Calculated properties

PET-OMAD-S (machine-learned potential) gives HgAg$_{2}$SiS$_{4}$ [I-42m] a bulk modulus B$_{0}$ of 65 GPa.
r²SCAN predicts that BaAl$_{2}$HfO$_{6}$ [R-3] has a bulk modulus B$_{0}$ of 118 GPa.